Computed values

Ti$_{4}$RuCu$_{3}$ (space group P4mm, tetragonal) by PBEsol+DMFT -> electronic heat capacity coefficient γ 19.448 mJ/(mol K²)
RuZnGaAl (space group F-43m, cubic) by PBEsol+DMFT -> electronic heat capacity coefficient γ 5.084 mJ/(mol K²)
Sc$_{2}$HfTiRu$_{2}$Co$_{2}$ (space group P4mm, tetragonal), +3.38% shear strain between [001] and [110] by PBEsol+DMFT -> electronic heat capacity coefficient γ 9.928 mJ/(mol K²)
HfNbTi2C4 (space group P2/m) by PBEsol+DMFT -> electronic heat capacity coefficient γ 4.472 mJ/(mol K²)
CoFe$_{3}$N$_{4}$ (space group Amm2, orthorhombic) by PBEsol+DMFT -> electronic heat capacity coefficient γ 13.424 mJ/(mol K²)
NbAu2 (space group P6/mmm), at 8 GPa by PBEsol+DMFT -> electronic heat capacity coefficient γ 2.304 mJ/(mol K²)
Ni$_{2}$Co$_{7}$ (space group Immm, orthorhombic) by PBEsol+DMFT -> electronic heat capacity coefficient γ 141.57 mJ/(mol K²)
Y$_{2}$MnRe$_{3}$Al$_{4}$C$_{2}$ (space group Fmmm, orthorhombic) by PBEsol+DMFT -> electronic heat capacity coefficient γ 38.92 mJ/(mol K²)
WTiSiC$_{3}$ (space group P3m1, trigonal) by PBEsol+DMFT -> electronic heat capacity coefficient γ 7.140 mJ/(mol K²)
LaY$_{2}$Co$_{4}$Ga$_{2}$ (space group C2/m, monoclinic) by PBEsol+DMFT -> electronic heat capacity coefficient γ 37.224 mJ/(mol K²)
VPtGa (space group Cmcm), -4.5% uniaxial strain along [010] by PBEsol+DMFT -> electronic heat capacity coefficient γ 15.525 mJ/(mol K²)
Co$_{2}$B$_{3}$ (space group P6$_{3}$/mmc, hexagonal), on the lattice of Ru2B3 by PBEsol+DMFT -> electronic heat capacity coefficient γ 12.420 mJ/(mol K²)
RuCo$_{2}$Pt$_{5}$Ni$_{2}$ (space group P2/m, monoclinic) by PBEsol+DMFT -> electronic heat capacity coefficient γ 119.5 mJ/(mol K²)
BaPbHfNbO$_{6}$ (space group P4/nmm, tetragonal) by PBEsol+DMFT -> electronic heat capacity coefficient γ 11.19 mJ/(mol K²)
RuRh$_{2}$Pd (space group P4/mmm, tetragonal) by PBEsol+DMFT -> electronic heat capacity coefficient γ 12.520 mJ/(mol K²)
Ta$_{4}$Rh (space group I4/m, tetragonal) by PBEsol+DMFT -> electronic heat capacity coefficient γ 8.555 mJ/(mol K²)
RuIrCo$_{3}$ (space group Imm2, orthorhombic) by PBEsol+DMFT -> electronic heat capacity coefficient γ 31.560 mJ/(mol K²)
AlCo$_{2}$Cu$_{5}$ (space group C2/m, monoclinic) by PBEsol+DMFT -> electronic heat capacity coefficient γ 40.728 mJ/(mol K²)
Fe$_{2}$In$_{3}$ (space group P-3m1, trigonal), +2% biaxial strain in the (0001) plane by PBEsol+DMFT -> electronic heat capacity coefficient γ 150.10 mJ/(mol K²)
MAX-phase Mo$_{2}$GaC by PBEsol+DMFT -> electronic heat capacity coefficient γ 5.816 mJ/(mol K²)
TiNb$_{2}$CN$_{2}$ (space group P-3m1, trigonal) by PBEsol+DMFT -> electronic heat capacity coefficient γ 6.630 mJ/(mol K²)
Fe$_{2}$Mn (space group Cmcm, orthorhombic) by PBEsol+DMFT -> electronic heat capacity coefficient γ 20.982 mJ/(mol K²)
Pb$_{2}$RuTaO$_{6}$ (space group P4/mmm, tetragonal), -1% biaxial strain in the (110) plane by PBEsol+DMFT -> electronic heat capacity coefficient γ 24.56 mJ/(mol K²)
TiBi2ScO6 (space group R3), on the lattice of TiBi2FeO6 by PBEsol+DMFT -> electronic heat capacity coefficient γ 23.69 mJ/(mol K²)
Ca$_{2}$Co$_{3}$Pt (space group R-3m, rhombohedral) by PBEsol+DMFT -> electronic heat capacity coefficient γ 137.28 mJ/(mol K²)
Rh$_{5}$Ni$_{4}$ (space group I4/mmm, tetragonal) by PBEsol+DMFT -> electronic heat capacity coefficient γ 64.764 mJ/(mol K²)
LaSmRh$_{4}$Si$_{4}$ (space group Cmmm, orthorhombic), +1% biaxial strain in the (010) plane by PBEsol+DMFT -> electronic heat capacity coefficient γ 14.80 mJ/(mol K²)
Ni$_{7}$Cu$_{5}$ (space group Pmm2, orthorhombic) by PBEsol+DMFT -> electronic heat capacity coefficient γ 94.84 mJ/(mol K²)
CrB-type NbB (space group Cmcm), +2% biaxial strain in the (010) plane by PBEsol+DMFT -> electronic heat capacity coefficient γ 1.266 mJ/(mol K²); vs measured: unstrained NbB (Cmcm): Sommerfeld coefficient 1.55 mJ/(mol K²)
CrRh$_{6}$Ag (space group P4/mmm, tetragonal) by PBEsol+DMFT -> electronic heat capacity coefficient γ 30.264 mJ/(mol K²)
V$_{3}$Ru$_{2}$Fe$_{2}$, (0001)-oriented film, about 12 Å thick (on the ordered crystal's own axes) by PBEsol+DMFT -> electronic heat capacity coefficient γ 54.544 mJ/(mol K²)
ScTiCu (space group P4/nmm, tetragonal) by PBEsol+DMFT -> electronic heat capacity coefficient γ 12.684 mJ/(mol K²)